Computed values

When monolayer TiS3 on Ru(11-20) is calculated with r2SCAN+rVV10 with HSE06 band edges (remark: the sheet didn't stay whole; this method failed a lab check: a barrier's change between two contacts, against spectra), the n-SBH is 0.072 eV and the p-SBH is 1.044 eV.

When 1L GaTe on a Re(10-10) electrode is calculated with r2SCAN+rVV10 with HSE06 band edges (remark: the sheet didn't stay whole; this method failed a lab check: a barrier's change between two contacts, against spectra), the n-SBH is 0.906 eV and the p-SBH is 1.216 eV.

We ran r2SCAN on interfacial indium impurity on silicon lattice sites, TiSi(010) on Si(110) (impurity sheet density 1.59×10¹⁴ cm⁻²) (remark: an idealized interface; this method failed its lab check) and found that its electron injection barrier at the contact is 0.33 eV and its p-type Schottky barrier height is 0.45 eV.

We ran r2SCAN+rVV10 with HSE06 band edges on rutile IrO2(100)/rhombohedral RbTbS2(10-14) (remark: this method failed a lab check: a barrier's change between two metals on one substrate; 4f levels left out) and found that its n-SBH is 1.91 eV and its p-SBH is 1.22 eV.

When IrGa on BP(001) is calculated with r2SCAN with HSE06 band edges (remark: this method failed its lab check), the n-SBH is 1.28 eV and the p-SBH is 0.67 eV.

When V3B2 on 3C-SiC(001) is calculated with r2SCAN with HSE06 band edges (remark: this method failed its lab check), the n-SBH is 0.15 eV and the p-SBH is 2.07 eV.

When YF3(010) covered by Mo(110) is calculated with r2SCAN+rVV10 with HSE06 band edges, the n-SBH is 3.46 eV.

We ran r2SCAN+rVV10 with HSE06 band edges on tetragonal Ta5Si3(101)/orthorhombic AlGaN2(100) [wurtzite (11-20)] (remark: this method failed a lab check: a barrier's change between two metals on one substrate) and found that its n-SBH is 1.85 eV and its p-SBH is 2.54 eV.